At the DFT (r2SCAN) level, a (001)-oriented surface of ScGa7N8 (Cm) (outermost layer Ga2N2, subsurface ScGaN2, from the bulk band edges) shows a valence band maximum below the vacuum level of 6.39 eV. According to r2SCAN+rVV10, Mg(NH3)2Cl2 (Imma) has a K/μ of 2.06, a longitudinal elastic wave velocity (v_l) of 4.80 km/s, a v_t of 2.61 km/s, a mean sound velocity v_m of 2.91 km/s, a characteristic Debye temperature Θ of 389 K and a minimum lattice thermal conductivity of 1.1 W m-1 K-1. According to r2SCAN+rVV10, C10H8MnN6O4S2 (P-1) has a density of states effective mass of holes of 10 mₑ, an effective density of states at the valence band edge at 300 K of 8.3e+20 per cm³ and a splitting between the top valence band and the next same-spin band of 0.27 eV. At the DFT (r2SCAN) level, La2Au4GeBi (P-3m1) shows a mean Bader charge on lanthanum atoms of 1.70 e, a mean Bader charge on gold atoms of -0.81 e, a mean Bader charge on germanium atoms of -0.14 e and a mean Bader charge on bismuth atoms of -0.01 e. At the hybrid DFT (HSE06) level, the point defect F_i in rutile ZnF2 shows a trap level E_t − E_v (-1/0) of 1.75 eV and a trap depth E_c − E_t (-1/0) of 4.40 eV. At the r2SCAN + SOC level, HgCdTe2 (Cm) (remark: The undoped crystal's own electrons and holes change the coefficient by 10 μV/K or more up to 10¹⁸ per cm³ at 300 K, up to 10¹⁹ at 600 K and up to 10²⁰ at 900 K, and the second set's often at heavier doping and lower temperature too. Those values, of which some even have their sign reversed, hang on the gap, and on giving electrons and holes the same relaxation time. r2SCAN usually makes a gap too narrow. HSE06 gives these bands a gap of 0.45 eV) shows a n_i(300 K) of 1e+17 per cm³, a n_i(600 K) of 1.1e+18 per cm³ and a n_i(900 K) of 3.4e+18 per cm³. At the TPSS level, the point defect I_Se in Al2GeSe (I-42d) (1 in 10) (remark: doubtful: it includes the strain energy of another functional's geometry) shows an energy of substitution of 2.26 eV. At the dielectric-dependent PBE0 level, the GaSb/a-Al0.7Mg0.3O1.35 interface (remark: a learned potential made the glass; this method failed its lab check) shows a theoretical electronic band gap of the insulating layer of 6.956 eV. According to DFT (r2SCAN), europium-151 Mössbauer spectra of EuSbO4 (P21/c) has a Eu isomer shift relative to EuF3 of 1.3 mm/s. According to r2SCAN + SOC, Mg2HfZrN4 (P2/m) has a n_i(900 K) of 1.7e+16 per cm³. According to DFT-PBEsol, Sc2Mn2Ni3Rh (Fmmm) has a DOS near E_F (about ±0.2 eV) of 0.501 states/eV per atom, a degree of spin polarisation around E_F of -61.76 % and a maximum spin magnetic moment on a single atom of 3.560 Bohr magnetons. According to r2SCAN+U, CaMnMo2O8 (I-4m2) has a 3d orbital population per Mn atom (occupied states) of 5.1, an occupied Mn 3d band center relative to the valence band maximum of -1.77 eV, a 4d orbital population per Mo atom (occupied states) of 3.4, an occupied Mo 4d band center relative to the valence band maximum of -4.05 eV, a 2p orbital population per O atom (occupied states) of 4.9 and an occupied O 2p band center relative to the valence band maximum of -2.35 eV. At the DFT (r2SCAN) level, Na3MnH8 (I-42m) shows an E_f of -0.18 eV per atom. According to MS-PBEl, FeRu4In5 (P4/mmm) (at 7.5 GPa) has an atomic volume of 15.8 Å³/atom. At the DFT (r2SCAN) level, Ag2GeS3 (Cmc21) shows a maximum longitudinal piezoelectric modulus e of 0.22 C m⁻², a longitudinal piezoelectric d constant maximised over direction of 6.1 pC/N, a max. shear d coefficient of 14.1 pC/N, a hydrostatic charge coefficient d_h (absolute value) of 2.3 pC/N, a max. longitudinal piezo voltage constant g of 65.3 mV m/N and a max. coupling kt² of 0.7 %. According to r2SCAN+U, Pb2MnWO6 (Fm-3m) has a mean Bader charge on lead atoms of 1.47 e, a mean Bader charge on manganese atoms of 1.58 e, a mean Bader charge on tungsten atoms of 3.19 e and a mean Bader charge on oxygen atoms of -1.28 e.